Q: What does rev-vdW-DF2 give for hexagonal ordered W0.25Mo0.75Te2 (space group P-6m2)?
A: The volume of the unit cell (12 atoms) is 304.5 Å³ and the volume per atom is 25.38 Å³.

Task: estimate the LDA result for rhombohedral PbCdSe2 (space group R-3m).
Answer: unit cell volume (hexagonal axes) 297.3 Å³, number of atoms in the cell 12 and volume per atom 24.78 Å³

Task: estimate the MACE-MPA-0 (machine-learned potential) result for orthorhombic BiAuOS (space group Cmme).
Answer: unit cell volume 299.3 Å³ and number of atoms in the cell 16

Q: What does r²SCAN give for TaFe4Ga (space group F-43m)?
A: The cell volume V (Z = 4) is 310.1 Å³.

Task: estimate the PBEsol result for hexagonal RhSc6As2 (space group P-62m).
Answer: unit-cell volume 175.4 Å³, number of formula units Z 1 and volume per atom 19.49 Å³

Task: estimate the HSE06+D3 result for hcp Gd (space group P63/mmc).
Answer: unit cell volume 63.64 Å³ and number of atoms in the cell 2

Task: estimate the PET-OMAD-S (machine-learned potential) result for Ge5Sn (space group I-4m2).
Answer: conventional cell volume (Z = 2) 296.0 Å³

Q: What does r²SCAN give for rhombohedral GaNi3La2 (space group R-3m)?
A: The unit cell volume (hexagonal axes) is 316.1 Å³ and the number of formula units Z is 3.